First-principles data

Q: What does r2SCAN+U give for monoclinic GdMoO4F (#14)?
A: The unit cell volume (Z = 4) is 405.2 Å³.

Q: What does HSE12s give for SrCu3 (R-3m)?
A: The unit cell volume (hexagonal axes) is 252.1 Å³ and the number of atoms in the cell is 12.

Task: estimate the r2SCAN+rVV10 result for rhombohedral CdSnAs2 (#166).
Answer: unit cell volume (hexagonal axes) 269.5 Å³ and number of atoms in the cell 12

Q: What does MACE-MPA-0 (machine-learned potential) give for hexagonal Zr3Co3Ge2Si (#174)?
A: The unit cell volume is 138.8 Å³ and the number of atoms in the cell is 9.

Q: What does HSE06 give for monoclinic NbSi3C3Sn (#6)?
A: The unit cell volume is 110.0 Å³ and the number of formula units Z is 1.

Task: estimate the r2SCAN+rVV10 result for monoclinic NaScP2O7 (#14).
Answer: unit cell volume 556.2 Å³, number of atoms in the cell 44 and volume per atom 12.64 Å³

Task: estimate the PBE+D3 result for β-AlH3.
Answer: unit cell volume 726.9 Å³ and number of atoms in the cell 64

Task: estimate the HSEsol+SOC result for hexagonal CaYB4 (#191).
Answer: unit cell volume (6 atoms) 71.72 Å³ and volume per atom 11.95 Å³

Q: What does PBE give for CsCl-type PtHf?
A: The unit cell volume (Z = 1) is 36.83 Å³ and the volume per atom is 18.41 Å³.

Q: What does r²SCAN give for rhombohedral CdSc4Sb4Se (#160)?
A: The unit cell volume (hexagonal axes, Z = 3) is 1035 Å³.

Task: estimate the SevenNet-0 (machine-learned potential) result for monoclinic Cd3ZnSe4 (#8).
Answer: unit cell volume (16 atoms) 453.1 Å³

Q: What does SevenNet-l3i5 (machine-learned potential) give for rhombohedral K3PS3 (#160)?
A: The unit cell volume (hexagonal axes) is 627.4 Å³ and the number of formula units Z is 3.

Q: What does PW91 give for trigonal Cs2PbSiO4 (#164)?
A: The unit cell volume is 142.3 Å³ and the number of formula units Z is 1.

Q: What does PBE give for rhombohedral InGa5P4 (#160)?
A: The unit cell volume (hexagonal axes) is 675.0 Å³ and the number of formula units Z is 3.

Task: estimate the r²SCAN result for LiCa2Mg2AlN4 (P-1).
Answer: unit cell volume (20 atoms) 247.6 Å³

Task: estimate the MS-PBEl result for monoclinic Pd4Ag5 (#12).
Answer: unit cell volume 287.9 Å³ and number of formula units Z 2